Task: estimate the DFT (r2SCAN) result for intermetallic TaFeOsGa [F-43m].
Answer: electron effective mass m* 1.60 m0

Task: estimate the DFT (r2SCAN) result for intermetallic Ni2Al [C2/m].
Answer: average Ni Bader charge -0.98 e and average Al Bader charge 1.96 e

Task: estimate the DFT (r2SCAN) result for intermetallic Fe2Pd9In [P4/mmm].
Answer: site-resolved magnetic moment (Fe) 3.55 μB

Task: estimate the r2SCAN+D3(BJ) result for C4H6S4 [P21/c].
Answer: formation energy -0.05 eV atom⁻¹

Q: What does diffusion Monte Carlo on cohesion (with LDA's fixed nodes) give for double perovskite Ba2NaIO6?
A: The DMC cohesive energy is 4.21 eV atom⁻¹.

Task: estimate the DFT (r2SCAN) result for the holmium copper antimonide Ho3Cu3Sb4 [I-43d] (at 600 K).
Answer: cutoff frequency for 50% of the phonon heat transport in 100 nm grains 41 1/cm and cutoff frequency for 90% of the phonon heat transport in 100 nm grains 115 1/cm

Q: What does PET-MAD-S 1.6 (machine-learned potential) give for L21 AlNi2Ta?
A: The lowest optical phonon frequency at Γ (imaginary shown as negative) is 120.8 1/cm.

Q: What does r2SCAN with HSE06 band edges give for a vacancy on the Al sublattice in Al2CaSr5O8F2 [Fmm2]?
A: The acceptor level (0/-1) above Ev is 1.48 eV, the acceptor level (0/-1) below Ec is 4.51 eV, the double acceptor level (-1/-2) above Ev is 1.94 eV, the double acceptor level (-1/-2) below Ec is 4.05 eV, the triple acceptor level (-2/-3) above Ev is 2.22 eV and the triple acceptor level (-2/-3) below Ec is 3.77 eV.

Q: What does DFT (PBEsol) give for Cu3Pt2Ni [P3m1]?
A: The net magnetization is 0.06 Bohr magnetons per atom.

Task: estimate the DFT (PBEsol) result for Y6AlCr2N3 [C2/m] (remark: not the ground state).
Answer: formation energy -0.64 eV atom⁻¹

Q: What does hybrid DFT (HSE06) give for the AlInP2(112) [zincblende (110)]/MgGeAs2(110) heterojunction (remark: not checked against measurements)?
A: The Ev(AlInP2) - Ev(MgGeAs2) is -0.32 eV and the Ec(AlInP2) - Ec(MgGeAs2) is 0.34 eV.

Q: What does GFN1-xTB (tight binding) give for B7N5As2 [I-4m2]?
A: The calculated band gap is 2.18 eV.

Task: estimate the r2SCAN shifted to the HSE06 gap result for antifluorite Mg2C.
Answer: α_dir(589 nm) 0.00 per μm and ideal solar conversion efficiency of a 0.5 micron thick PV cell without phonon-assisted absorption 8.1 %

Q: What does DFT (r2SCAN) give for the lanthanum iridium platinum phosphide LaIrPtP2 [P4/nmm]?
A: The L* value is 68, the a* value is 1, the colour coordinate b* is 2 and the CIELAB chroma C* is 2.

Q: What does DFT-LDA give for TiSi2O6 [C2] (+1.2% uniaxial strain along [010]) (remark: doubtful)?
A: The direction-averaged hole mass mh (harmonic mean) is 3.143 m0.

Q: What does DFT (r2SCAN) give for YMg6Zr [P4/mmm] (remark: metallic, and in good metals electrons carry most of the heat)?
A: The ratio of bulk to shear moduli (K/G) is 1.71, the longitudinal wave speed cL is 5.48 km s⁻¹, the transverse acoustic velocity is 3.14 km s⁻¹, the mean sound velocity vm is 3.49 km s⁻¹, the T_Debye is 362 K and the lower limit of lattice thermal conductivity is 0.79 W/m-K.

Q: What does PET-MAD-S 1.6 (machine-learned potential) give for the potassium silver zinc fluoride KAgZn2F6 [P4/mmm]?
A: The elastic constant C44 is 26.24 GPa, the VRH Poisson's ratio is 0.335, the polycrystalline longitudinal elastic wave velocity vl is 5.148 km s⁻¹, the isotropic aggregate VS is 2.566 km s⁻¹ and the Debye temperature ΘD from the average sound velocity is 365.3 K.

Q: What does DFT (r2SCAN) give for the barium strontium oxide Ba2SrO3 [Fddd]?
A: The rms vibrational amplitude of Ba in the a direction at 298 K is 0.093 Å, the rms vibrational amplitude of Ba in the b direction at 298 K is 0.093 Å, the rms displacement of Ba along c at 298 K is 0.093 Å, the rms vibrational amplitude of Sr in the a direction at 298 K is 0.087 Å, the rms vibrational amplitude of Sr in the b direction at 298 K is 0.090 Å and the rms displacement of Sr along c at 298 K is 0.088 Å.

Q: What does DFT (r2SCAN) give for the (211) surface of DyMoB4 [Pbam] (ending in DyMoB4 over DyMoB4) (remark: 4f levels left out)?
A: The isotropic part of the surface stress tensor (positive for tension) is 2.1 N/m.

Q: What does DFT (r2SCAN) give for CuLi7Te2O10 [P-1]?
A: The atomic volume is 9.7 Å^3/atom.

Q: What does PET-OMat-S (machine-learned potential) give for the scandium gallium aluminum nitride ScGaAlN3 [Imm2]?
A: The lowest optical phonon frequency at Γ (imaginary shown as negative) is 91.26 1/cm.

Task: estimate the r2SCAN with HSE06 band edges result for an Al-for-Pb substitution in rubidium lead oxide Rb2PbO3 [Pnma].
Answer: donor level (+1/0) above Ev 1.33 eV, acceptor level (0/-1) above Ev 1.93 eV and acceptor level (0/-1) below Ec 0.81 eV

Task: estimate the DFT (r2SCAN) result for the yttrium zinc gallium oxide YZnGaO4 [P2/m].
Answer: atomic volume 12.3 Å^3/atom

Task: estimate the HSE06 + SOC result for mobile electrons in calcium lanthanum palladium oxide CaLa2PdO6 [P21/c].
Answer: Seebeck coefficient S at T = 300 K and doping concentration 1e+18 cm⁻³ -689 μV/K, Seebeck coefficient S at T = 300 K and doping concentration 1e+19 cm⁻³ -491 μV/K, Seebeck coefficient S at T = 300 K and doping concentration 1e+20 cm⁻³ -298 μV/K and Seebeck coefficient S at T = 300 K and doping concentration 1e+21 cm⁻³ -130 μV/K